{"compound": "tetragonal MgMn3Fe8O16", "space_group": "P-4m2", "system": "transition: Curie", "method": "r2SCAN+U fit to orders", "Curie temperature TC in the mean-field approximation (energy-mapping method) [K]": 667, "Weiss constant from a fit to ordered spin states [K]": -661, "magnon bandwidth W from a fit to the energies of magnetic configurations [meV]": 112, "spin-wave stiffness constant from a fit to the energies of magnetic configurations [meV Å²]": 226}
{"compound": "trigonal Ac2NiMnO6", "space_group": "P-3m1", "method": "r2SCAN+U fit to orders, mean field", "Curie temperature TC in the mean-field approximation (energy-mapping method) [K]": 466}
{"compound": "monoclinic LiVOF3", "space_group": "P21", "method": "r2SCAN+U fit to orders, mean field", "Curie temperature TC in the mean-field approximation (energy-mapping method) [K]": 170}
{"compound": "trigonal KCr(SO4)2", "space_group": "P-3", "method": "r2SCAN+U fit to orders, mean field", "Curie temperature TC in the mean-field approximation (energy-mapping method) [K]": 9}
{"compound": "rhombohedral Li9Mn4Ti3O16", "space_group": "R3", "system": "transition: Curie", "method": "r2SCAN fit to orders", "Curie temperature TC in the mean-field approximation (energy-mapping method) [K]": 621, "Weiss constant from a fit to ordered spin states [K]": 621, "magnon bandwidth W from a fit to the energies of magnetic configurations [meV]": 167, "spin-wave stiffness constant from a fit to the energies of magnetic configurations [meV Å²]": 176}